{"compound": "Mg2Al2Se5", "space_group": "P-3m1", "method": "r²SCAN+rVV10", "energy above hull [meV/atom]": 17, "cohesive energy [eV/atom]": 3.94, "density [g/cm³]": 3.97}
{"compound": "Zr3O3N2", "space_group": "Cmc21", "method": "r2SCAN", "remark": "without LO-TO splitting", "highest zone-center phonon [cm-1]": 797}
{"compound": "Rb2VBr4", "space_group": "I4/mmm", "method": "r²SCAN+U+rVV10", "quadrupole coupling size (V) [MHz]": 1.91, "highest NQR line (V) [MHz]": 0.409}
{"compound": "ZnInAlS4", "space_group": "I-4", "system": "temperature: 600 K", "method": "r2SCAN", "lattice thermal conductivity [W/(m K)]": 4.6, "isotopically pure lattice thermal conductivity [W/(m K)]": 4.6, "lattice thermal conductivity in 100 nm grains [W/(m K)]": 2.5, "lattice thermal diffusivity [mm²/s]": 2.6, "isochoric heat capacity [MJ/(m³ K)]": 1.76, "heat capacity weighted anharmonic linewidth percent of frequency": 3.0}
{"compound": "Zr2Pd2Cu2InAl", "space_group": "P-4m2", "method": "r2SCAN", "states at the Fermi level per eV per atom of its element (Zr 4d)": 0.77, "states at the Fermi level per eV per atom of its element (Pd 4d)": 0.17, "states at the Fermi level per eV per atom of its element (Cu 3d)": 0.14, "states at the Fermi level per eV per atom of its element (In 5s)": 0.013, "states at the Fermi level per eV per atom of its element (In 5p)": 0.23, "states at the Fermi level per eV per atom of its element (Al 3p)": 0.31}
{"compound": "Ba(N3)2", "space_group": "P21/m", "method": "HSE06+D3", "static dielectric constant": 7.1, "experimental value": "static permittivity 7.7"}
{"compound": "Ca2ZrVO6", "space_group": "P21/c", "method": "r²SCAN+U", "magnetic moment [μB/atom]": 0.10}
{"compound": "Co4ZnSi3 (11-20) surface", "space_group": "R3", "system": "Si-terminated, with CoZn beneath and, on the other side, Si-terminated, with CoSi beneath", "method": "r2SCAN", "mean surface energy [J/m²]": 2.30, "mean tensile surface stress averaged over directions [N/m]": 2.4}